1. Ag2Zn3SiAs4 (I41/a): r2SCAN+rVV10 formation energy 0.01 eV per atom
2. Al5C3N (P63/mmc), Al vacancy, site 4f at 1/3 2/3 0.05: r2SCAN with HSE06 band edges ZPL for capture of a valence-band hole (initial charge state -3) 1.37 eV, dFC (hole capture, initial charge state -3) 0.47 eV, classical activation barrier to radiationless hole capture at a centre of charge -3 0.42 eV, peak photon energy emitted if hole capture by the -3 charge state is radiative 0.89 eV